First-principles data

N-type carriers in monoclinic AgInW2O8 (silver indium tungstate) (P2/c) was studied in r²SCAN with spin–orbit coupling, where its thermopower at 600 K for a doping level of 1e+18 cm⁻³ equals -793 uV/K, its thermopower at 600 K for a doping level of 1e+19 cm⁻³ equals -594 uV/K, its thermopower at 600 K for a doping level of 1e+20 cm⁻³ equals -396 uV/K and its thermopower at 600 K for a doping level of 1e+21 cm⁻³ equals -199 uV/K. N-type carriers in 6H-cadmium iodide (P-3m1) was studied in HSE06 with spin–orbit coupling, where its thermopower at 600 K for a doping level of 1e+18 cm⁻³ equals -603 uV/K, its thermopower at 600 K for a doping level of 1e+19 cm⁻³ equals -406 uV/K, its thermopower at 600 K for a doping level of 1e+20 cm⁻³ equals -213 uV/K and its thermopower at 600 K for a doping level of 1e+21 cm⁻³ equals -70 uV/K.